When HfMg2O24S6Sn (space group R3, no. 146) is calculated with r²SCAN, the cell volume V (hexagonal axes) is 1405 Å³ and the number of formula units Z is 3.
We ran PBEsol on Co2Si (space group P63/mmc, no. 194) and found that its cell volume V is 61.65 Å³ and its number of formula units Z is 2.
When Rh4InSb3 (space group Pm) is calculated with r²SCAN, the cell volume V is 148.8 Å³ and the number of atoms in the cell is 8.
When As2Ga5P2Sb (space group C2, no. 5) is calculated with MACE-MPA-0 (machine-learned potential), the cell volume V is 469.4 Å³ and the number of formula units Z is 2.
We ran PBE on AlCoCuTi (space group P4mm, no. 99) and found that its cell volume V is 52.65 Å³ and its number of formula units Z is 1.
When La2S3 (space group C2/m, no. 12) is calculated with PBEsol, the cell volume V (20 atoms) is 611.5 Å³.
We ran rev-vdW-DF2 on Lu2S2Te (space group Immm, no. 71) and found that its cell volume V (10 atoms) is 276.2 Å³.
We ran rev-vdW-DF2 on Cl2SSr2 (space group P-3m1, no. 164) and found that its cell volume V (Z = 1) is 142.6 Å³.
When CoRh (space group P-3m1, no. 164) is calculated with SevenNet-0 (machine-learned potential), the cell volume V (4 atoms) is 50.97 Å³ and the volume per atom is 12.74 Å³.
When F6GaTl (space group R-3, no. 148) is calculated with r²SCAN, the cell volume V (hexagonal axes) is 319.7 Å³ and the number of atoms in the cell is 24.
When As6MoTaW4 (space group P3m1, no. 156) is calculated with PET-MAD-S 1.6 (machine-learned potential), the cell volume V is 210.3 Å³ and the number of atoms in the cell is 12.
We ran r²SCAN on Ho4Pt9Al24 (space group P-1) and found that its cell volume V (37 atoms) is 623.1 Å³.
We ran PBEsol on C2SiTi (space group P3m1, no. 156) and found that its cell volume V is 185.9 Å³, its number of formula units Z is 4 and its volume per atom is 11.62 Å³.
When AlNb3 (space group Immm) is calculated with PBEsol, the cell volume V (Z = 2) is 137.3 Å³.
When Al2PAs (space group Pmn21) is calculated with PET-OMat-S (machine-learned potential), the cell volume V is 177.1 Å³ and the number of formula units Z is 2.
When Ge3Ni5 (space group Cmmm, no. 65) is calculated with MACE-MPA-0 (machine-learned potential), the cell volume V (Z = 2) is 194.5 Å³.
We ran r²SCAN on Cu3LiO6Ru2 (space group C2/m, no. 12) and found that its cell volume V (Z = 2) is 265.4 Å³.
We ran GFN1-xTB (tight binding) on Mo4Se10Ta (space group P1, no. 1) and found that its cell volume V is 291.1 Å³ and its number of atoms in the cell is 15.
When CaCo4O4Sr (space group I422, no. 97) is calculated with r2SCAN+rVV10, the cell volume V (20 atoms) is 304.2 Å³.
When AgCr4InS8 (space group F-43m, no. 216) is calculated with r²SCAN, the cell volume V is 1075 Å³ and the number of formula units Z is 4.
We ran r²SCAN on Ag2Ge3Ti3 (space group Cmcm, no. 63) and found that its cell volume V (160 atoms) is 2645 Å³ and its volume per atom is 16.53 Å³.
We ran Stillinger-Weber (force field) on Zn2SSe (space group R3m) and found that its cell volume V (hexagonal axes, 12 atoms) is 257.1 Å³.
When cubic GeTe is calculated with r2SCAN+D4, the cell volume V (Z = 4) is 210.6 Å³.
When AgO2 (space group Pa-3) is calculated with PBE, the cell volume V is 156.0 Å³ and the number of formula units Z is 4.
When Ga2Mg3NaPt2 (space group P3m1, no. 156) is calculated with r²SCAN, the cell volume V (Z = 1) is 147.2 Å³ and the volume per atom is 18.40 Å³.
We ran PET-OMAD-S (machine-learned potential) on CsGaCuAs2 (space group P-4m2) and found that its cell volume V (Z = 1) is 134.1 Å³.
When MnCo6In5 (space group Cmmm) is calculated with r²SCAN, the cell volume V (24 atoms) is 355.2 Å³.
We ran HSE06 on Ge2HfO8Ti (space group Imm2, no. 44) and found that its cell volume V is 248.3 Å³ and its number of formula units Z is 2.
When FeMnNi2 (space group I-4m2, no. 119) is calculated with PBEsol (remark: not the ground state), the cell volume V is 89.51 Å³ and the number of atoms in the cell is 8.
We ran PBE on MgS2SeZn2 (space group P3m1, no. 156) and found that its cell volume V (6 atoms) is 133.4 Å³.
We ran PBEsol on BeSeTeZn (space group Pmm2, no. 25) and found that its cell volume V is 88.77 Å³, its number of atoms in the cell is 4 and its volume per atom is 22.19 Å³.
When Rh2CoAs (space group I4/mmm) is calculated with SevenNet-l3i5 (machine-learned potential), the cell volume V (8 atoms) is 108.6 Å³ and the volume per atom is 13.57 Å³.